Crystal, Symmetry, Theory, Result
manganese(III) arsenate, "P2₁/c, no. 14", DFT (r2SCAN), cell volume 287.8 Å³; number of formula units Z 4
Ag₂Au, "Cmcm, no. 63", r2SCAN+rVV10, cell volume (12 atoms) 204.7 Å³; volume per atom 17.06 Å³
V₅Mo₂, "I4/mmm, no. 139", PET-OMAD-S (machine-learned potential), cell volume 189.9 Å³; number of atoms in the cell 14
Sc₂CPo, "P6₃/mmc, no. 194", DFT (r2SCAN), cell volume (8 atoms) 152.6 Å³
Y₅ZrCu₄, "P4/mmm, no. 123", DFT (r2SCAN), cell volume 221.1 Å³; number of atoms in the cell 10
CSi5, P3m1, GFN1-xTB (tight binding), cell volume (6 atoms) 109.8 Å³; volume per atom 18.30 Å³
rutile hafnium(IV) oxide, "P4₂/mnm, no. 136", DFT-PBEsol, cell volume 74.85 Å³; number of formula units Z 2
LuOs₂Si₂, "I4/mmm, no. 139", DFT-PBEsol, cell volume (10 atoms) 161.1 Å³; volume per atom 16.11 Å³
LaMgSn, P63/mmc, DFT (r2SCAN), cell volume (Z = 2) 167.2 Å³
Sr₂TaO₄, "I4/mmm, no. 139", DFT (r2SCAN), cell volume (Z = 2) 204.9 Å³; volume per atom 14.63 Å³
Ag₇PbP₃S₁₂, "P2₁/c, no. 14", r2SCAN+rVV10, cell volume (92 atoms) 1953 Å³; volume per atom 21.23 Å³
V₂I₅Br, "Pmmn, no. 59", r2SCAN+rVV10, cell volume 545.6 Å³; number of formula units Z 2
Rh₃Si₂, "P3̄m1, no. 164", DFT (r2SCAN), cell volume 68.92 Å³; number of atoms in the cell 5
strontium metaplumbate, "Imma, no. 74", MACE-MPA-0 (machine-learned potential), cell volume (20 atoms) 307.1 Å³
Cs₂RbF₃, "I4/mmm, no. 139", SevenNet-l3i5 (machine-learned potential), cell volume (12 atoms) 326.5 Å³
tetragonal scheelite BiVO4, I41/a, PET-MAD-S 1.6+D3(BJ) (machine-learned potential), cell volume (24 atoms) 301.2 Å³